## V3GaO8 (Cm), no spin
SCAN results
remark: doubtful: it includes the strain energy of another functional's geometry
energy relative to the ferromagnetic start: 171.3 meV per V atom